Simulation summary

Mn2Ge3O8 [C2/m] (start: HSE06) was studied in spin-polarised G₀W₀@HSE06 (with PBEsol+U's spin-orbit coupling added), where its G0W0(HSE06) quasiparticle gap including SOC equals 4.56 eV, its conduction band edge spin splitting (HSE06+G0W0 with SOC) equals 0.00 eV and its offset of the lowest unoccupied d level above the conduction band edge from HSE06-based G₀W₀ including spin-orbit coupling equals 2.79 eV.
rhombohedral AgCoF3 [R-3c, No. 167] (start: HSE06) was studied in spin-polarised G₀W₀@HSE06 (with PBE+U's spin-orbit coupling added), where its G0W0(HSE06) quasiparticle gap including SOC equals 4.52 eV, its conduction band edge spin splitting (HSE06+G0W0 with SOC) equals 0.00 eV and its offset of the lowest unoccupied d level above the conduction band edge from HSE06-based G₀W₀ including spin-orbit coupling equals 3.04 eV.